DFT results

Formula & Symmetry & Case & Theory & Remark & Result \\
\hline
anatase titania & - & N$_{O}$–V$_{O}$ center & r2SCAN & N_O–v_O(+1) is lower with its parts further apart; a level of N_O–v_O may be missing & lowest energy found at a separation of 3.73 Å relative to the nearest-neighbor pair (charge state +1) 0.26 eV; lowest energy found at a separation of 3.78 Å relative to the nearest-neighbor pair (charge state +1) -0.06 eV; lowest energy found at a separation of 3.97 Å relative to the nearest-neighbor pair (charge state +1) 0.13 eV; lowest energy found at a separation of 4.51 Å relative to the nearest-neighbor pair (charge state +1) 0.29 eV \\
ZnTe & F-43m & Al on Zn's site next to Al on Zn's site & r2SCAN & - & lowest energy found at a separation of 6.11 Å relative to the nearest-neighbor pair (charge state +2) -0.11 eV \\
4H-SiC & P63mc & Ga on Si's site next to Si on C's site & r2SCAN & Ga_Si–Si_C can rearrange into a lower defect & lowest energy found at a separation of 3.61 Å relative to the nearest-neighbor pair (charge state -1) -0.26 eV \\
2H-tungsten diselenide & - & Mo$_{W}$–P$_{Se}$ center & r2SCAN & - & lowest energy found at a separation of 4.14 Å relative to the nearest-neighbor pair (charge state -1) -0.02 eV; lowest energy found at a separation of 4.81 Å relative to the nearest-neighbor pair (charge state -1) -0.01 eV; lowest energy found at a separation of 5.28 Å relative to the nearest-neighbor pair (charge state -1) -0.03 eV \\